DFT results

Compound	Space group	Theory	Theoretical band gap Eg [eV]
Li3AgTe2	Pn-3m	hybrid DFT (HSE06)	1.83